First-principles data

SbAs2 [C2/m] | r2SCAN+rVV10 | reflectance at 450 nm: 60 % | reflectance at 550 nm: 57 % | reflectance at 633 nm: 57 % | reflectance at 650 nm: 58 %